Simulation summary

r2SCAN+SOC run on Na7PaO6 [R3] finished: r²SCAN energy gap with spin-orbit interaction = 3.19 eV
r²SCAN run on CrFe3 [Fm-3m] finished: reflectance dip wavelength = 460 nm, reflectance at the dip = 54 %
GGA-PBEsol run on ZrSc₂Al [P4/mmm] finished: V/N = 20.9 Å^3/atom
r2SCAN+D3(BJ) run on SnHf₄S₇Se₃ [P3m1], +2.4% uniaxial deformation along [11-20] finished: V/N = 23.6 Å^3/atom
r2SCAN+rVV10 run on Im-3m Nb (111) on P-3m1 La₂O₃ (0001) (remark: this method failed a lab check: work of separation) finished: work of separation = 1.79 J/m^2
r2SCAN+SOC run on Ge4Se3S [P-1], electrons (remark: The undoped crystal's own electrons and holes change the coefficient by 10 μV/K or more up to 10¹⁸ per cm³ at 900 K, and the second set's often at heavier doping and lower temperature too. Those values hang on the gap, and on giving electrons and holes the same relaxation time. r2SCAN usually makes a gap too narrow. HSE06 gives these bands a gap of 1.43 eV) finished: Seebeck coefficient (1e+18 cm⁻³ doping, 300 K) = -465 uV/K, Seebeck coefficient (1e+19 cm⁻³ doping, 300 K) = -277 uV/K, Seebeck coefficient (1e+20 cm⁻³ doping, 300 K) = -151 uV/K, Seebeck coefficient (1e+21 cm⁻³ doping, 300 K) = -44 uV/K
r²SCAN run on CaP₂S₆ [C2/c] finished: P 3p orbital occupancy per atom = 2.8, S 3p orbital occupancy per atom = 4.6, normalized first moment of the occupied S 3p projected density of states about the VBM = -2.41 eV
r2SCAN with HSE06 band edges run on NiTi–a-HfO₂ interface (remark: a learned potential made the glass; doubtful) finished: p-type barrier height = 4.25 eV
r²SCAN run on InGa3Sb4 [Cm] finished: V/N = 30.4 Å^3/atom
r²SCAN run on Mo₆TaTi [Amm2] (remark: metallic, and in good metals electrons carry most of the heat) finished: κ_el at room temperature from the Wiedemann–Franz relation = 110 W/(m K), ratio of bulk to shear moduli (K/G) = 2.57, longitudinal acoustic velocity = 5.93 km s⁻¹, speed of sound (transverse waves) = 3.00 km s⁻¹, Debye-averaged speed of sound = 3.37 km s⁻¹, T_Debye = 399 K, minimal lattice thermal conductivity (k_min) = 1.1 W/(m K)
r²SCAN run on Ba2PtTiO6 [Fm-3m], at 300 K finished: phononic part of the thermal conductivity = 7.5 W/(m K), isotopically pure lattice thermal conductivity = 7.5 W/(m K), lattice thermal conductivity κ_L for 100 nm grains = 4.9 W/(m K), lattice thermal diffusivity (D_lat) = 2.9 mm²/s, isochoric heat capacity per unit volume = 2.61 MJ/(m³ K), heat-capacity-weighted phonon–phonon linewidth in per cent of frequency = 2.1
r2SCAN+rVV10 run on UCr₂K₂Te₆ [C2/m] finished: effective density of states in the valence band at room temperature = 7.7e+19 cm⁻³, energy separation to the next valence band of the same spin = 0.13 eV, magnitude of the VBM offset between spin channels = 0.09 eV